DFT results

formula  symmetry  method  result
Ti4Ta4SiGe3  Amm2  HSE03  unit cell volume 404.3 Å³; number of formula units Z 2
Y2Si  Pnma  r2SCAN  unit cell volume (12 atoms) 306.5 Å³
Ni3Ag6Sn2Bi  P3m1  r2SCAN  unit cell volume 211.0 Å³; number of formula units Z 1
RbCd4P2Bi  R-3m  PBEsol  unit cell volume (hexagonal axes, Z = 3) 655.9 Å³; volume per atom 27.33 Å³